{"compound": "tetragonal FeMn3Rh12", "space_group": "P4/mmm", "method": "r²SCAN", "m(Fe) [μB]": 3.33}
{"compound": "SiS", "space_group": "Cmcm", "method": "vdW-DF-cx", "total magnetic moment per atom [μB per atom]": 0.00}
{"compound": "orthorhombic indium monosulfide (InS)", "space_group": "Pnnm", "system": "Ni at the S position, 1 in 16", "method": "r2SCAN+rVV10", "remark": "doubtful: it relaxed to a cell whose proportions differ from the given one's by over 8%", "substitutional energy [eV]": 3.14}
{"compound": "orthorhombic RuSiTb", "space_group": "Pnma", "method": "r²SCAN", "superconducting critical temperature T_c at μ* = 0.10 without 4f magnetic moments [K]": 3.3, "superconducting critical temperature T_c at μ* = 0.16 without 4f magnetic moments [K]": 1.3}
{"compound": "AgBSe2", "space_group": "C2/c", "method": "r2SCAN + SOC", "intrinsic thermopower at 900 K with a scattering rate proportional to the density of states [μV/K]": 283}
{"compound": "rhombohedral HgSeTe3Zn3", "space_group": "R3m", "system": "at 3 GPa", "method": "Stillinger-Weber (force field)", "wavenumber of the lowest-lying optical phonon at the Brillouin zone centre (negative if imaginary) [cm^-1]": 35.68}
{"compound": "rhombohedral InNb3O24P6", "space_group": "R3", "method": "r²SCAN", "electronic part of the relative permittivity (ε_el)": 3.25, "ionic dielectric constant ε_ion": 7.55, "n": 1.80, "optical anisotropy Δn": 0.033, "reflectance R (hν < E_g)": 0.082, "clamped-ion polarisability [Å³ per formula unit]": 50.0}
{"compound": "HfSc2Pt2Ag3", "space_group": "Amm2", "method": "MACE-MPA-0 (machine-learned potential)", "V/N [Å³ per atom]": 19.4}